We ran HSE06 on CdIr5NiMgB2 in P2/m and found that its theoretical density is 15.13 g/cm³ and its E_compound − E_competing phases is 58 meV atom⁻¹. When Rh2CaO6 in P-31m is calculated with PBEsol, the magnetization M is 0.21 μB/atom. We ran r2SCAN on IrSc3C4 (112) in Immm (terminated by C over Sc) and found that its mean in-plane tensile surface stress is 1.0 N/m. We ran PET-OMAD-S (machine-learned potential) on A15 Cr3Ge (remark: without LO-TO splitting) and found that its ω_max(Γ) is 326 1/cm. When Si4GeC3 in P-43m ((001)-plane biaxial strain: +1.6%) is calculated with optB88-vdW (remark: doubtful: the result may have an error that comes from the set-up or the analysis; without LO-TO splitting), the ω_max(Γ) is 653 1/cm. We ran r²SCAN with HSE06 band edges on amorphous Al2O3 with an In3Be metal gate (remark: a learned potential made the glass; doubtful) and found that its Schottky barrier height for holes is 4.575 eV. We ran r2SCAN on Ir2Ca2Si in C2/c and found that its modulus of elasticity in shear is 44 GPa and its Young modulus is 115 GPa. We ran r2SCAN on MnSc3Si3 in C2/m and found that its ρλ along the worst axis is 56.6 ×10⁻¹⁶ Ω m².